{"compound": "ordered Mg₀.₇₅Zn₀.₂₅O", "space_group": "Pm-3m", "method": "DFT-r2SCAN", "specific heat at constant volume at 298 K [J g⁻¹ K⁻¹]": 0.756}
{"compound": "Tl2CN2", "space_group": "P-1", "method": "r2SCAN+rVV10", "specific heat at constant volume at 298 K [J g⁻¹ K⁻¹]": 0.215}
{"compound": "MoO₄Tl₂", "space_group": "C2", "method": "DFT-r2SCAN", "specific heat at constant volume at 298 K [J g⁻¹ K⁻¹]": 0.252}
{"compound": "Na₂O₆Si₂Zn", "space_group": "Fdd2", "method": "DFT-r2SCAN", "specific heat at constant volume at 298 K [J g⁻¹ K⁻¹]": 0.730}
{"compound": "C10H6CoN6NaO8", "space_group": "P-1", "method": "r2SCAN+rVV10", "specific heat at constant volume at 298 K [J g⁻¹ K⁻¹]": 0.880}
{"compound": "AlPSi", "space_group": "R3m", "method": "DFT-r2SCAN", "specific heat at constant volume at 298 K [J g⁻¹ K⁻¹]": 0.706}
{"compound": "In₂Li₂S₆Si", "space_group": "Cc", "method": "DFT-r2SCAN", "specific heat at constant volume at 298 K [J g⁻¹ K⁻¹]": 0.517}
{"compound": "LiNa₂Se₆Y₃", "space_group": "C2/m", "method": "r2SCAN+rVV10", "specific heat at constant volume at 298 K [J g⁻¹ K⁻¹]": 0.361}
{"compound": "As₂Ba₃O₈", "space_group": "R-3m", "method": "DFT-r2SCAN", "specific heat at constant volume at 298 K [J g⁻¹ K⁻¹]": 0.368}
{"compound": "KNaTeO₃·3H₂O", "space_group": "P31c", "method": "DFT-r2SCAN", "specific heat at constant volume at 298 K [J g⁻¹ K⁻¹]": 0.761}
{"compound": "MgO₆TeZn₂", "space_group": "C2/c", "method": "DFT-r2SCAN", "specific heat at constant volume at 298 K [J g⁻¹ K⁻¹]": 0.488}
{"compound": "MgInGaS4", "space_group": "I-4", "method": "DFT-r2SCAN", "specific heat at constant volume at 298 K [J g⁻¹ K⁻¹]": 0.462}
{"compound": "Y2Pd2O5", "space_group": "P42/m", "method": "DFT-r2SCAN", "specific heat at constant volume at 298 K [J g⁻¹ K⁻¹]": 0.378}
{"compound": "Fe₂NiO₈P₂", "space_group": "P2₁/c", "method": "r2SCAN+U", "specific heat at constant volume at 298 K [J g⁻¹ K⁻¹]": 0.609}
{"compound": "B₂Ba₂CoO₆", "space_group": "C2/m", "method": "r2SCAN+U", "specific heat at constant volume at 298 K [J g⁻¹ K⁻¹]": 0.426}
{"compound": "LiHF2", "space_group": "R-3m", "method": "DFT-r2SCAN", "specific heat at constant volume at 298 K [J g⁻¹ K⁻¹]": 1.39}